DFT results

With r2SCAN+rVV10, harmonic, we obtain for rhombohedral Sr₈PtN₄ (space group R3̄m) a softest cell-doubling zone-boundary phonon in r2SCAN (imaginary frequencies given as negative) of 27 cm^-1, a highest Γ-point phonon frequency without LO-TO splitting (r2SCAN) of 419 cm^-1, a lowest Γ-point optical phonon frequency (r2SCAN, negative if imaginary) of 51 cm^-1, an avg. phonon freq. (DFT, r2SCAN) of 180 cm^-1, a r2SCAN-calculated energy of zero-point motion of 33.5 meV/atom and an ω_upper/ω_lower of the lowest phonon gap (r2SCAN+vdW, 1 for no gap) of 1.2. Calculations on triclinic Ag₄CuI₅ (space group P1̄) with r2SCAN+rVV10, harmonic yield a softest cell-doubling zone-boundary phonon in r2SCAN (imaginary frequencies given as negative) of 13 cm^-1, a highest Γ-point phonon frequency without LO-TO splitting (r2SCAN) of 143 cm^-1, a lowest Γ-point optical phonon frequency (r2SCAN, negative if imaginary) of 18 cm^-1, an avg. phonon freq. (DFT, r2SCAN) of 78 cm^-1, a r2SCAN-calculated energy of zero-point motion of 14.6 meV/atom and an ω_upper/ω_lower of the lowest phonon gap (r2SCAN, 1 if none) of 1. Calculations on Ag3AsSe4 (space group Pmn21) with r2SCAN+rVV10, harmonic yield a softest cell-doubling zone-boundary phonon in r2SCAN (imaginary frequencies given as negative) of 13 cm^-1, a highest Γ-point phonon frequency without LO-TO splitting (r2SCAN) of 279 cm^-1, a lowest Γ-point optical phonon frequency (r2SCAN, negative if imaginary) of 7 cm^-1, an avg. phonon freq. (DFT, r2SCAN) of 121 cm^-1, a r2SCAN-calculated energy of zero-point motion of 22.6 meV/atom and an ω_upper/ω_lower of the lowest phonon gap (r2SCAN, 1 if none) of 1.28.